Calculated properties

Q: What does r²SCAN+rVV10 give for Al5C3N(0001) [P63/mmc]/GeO2(10-10) [P3121]?
A: The shortest distance across the interface is 1.76 Å.

Q: What does r²SCAN give for Li4NH (I41/a)?
A: The average frequency weighted by the Li partial VDOS is 402 cm⁻¹, the average frequency weighted by the N partial VDOS is 409 cm⁻¹ and the average frequency weighted by the H partial VDOS is 812 cm⁻¹.

Task: estimate the r²SCAN+rVV10 result for C15H17NO3 (P21).
Answer: shortest C–H distance 1.08 Å, shortest C–N distance 1.27 Å, distance between nearest carbon atoms 1.39 Å, shortest C–O distance 1.40 Å and shortest O–N distance 1.43 Å

Q: What does r²SCAN give for AcBiOS2 (P4/nmm)?
A: The electron occupation of the 6s subshell per bismuth atom is 1.9, the occupied Bi 6s band center relative to the valence band maximum is -10.09 eV, the electron occupation of the 6p subshell per bismuth atom is 2.0, the occupied Bi 6p band center relative to the valence band maximum is -3.07 eV, the electron occupation of the 6d subshell per actinium atom is 1.2 and the occupied Ac 6d band center relative to the valence band maximum is -1.99 eV.